Simulation summary

| Formula | Space group | System | Theory | Peak τ-scaled power factor σS²/τ at 300 K under the constraint abs(S) ≥ 100 μV K⁻¹ [×10¹⁰ W/(m K² s)] | Peak τ-scaled power factor σS²/τ at 600 K under the constraint abs(S) ≥ 100 μV K⁻¹ [×10¹⁰ W/(m K² s)] |
|---|---|---|---|---|---|
| TeO2 | No. 43 | CB electrons | HSE06+SOC | 3.3 | 20 |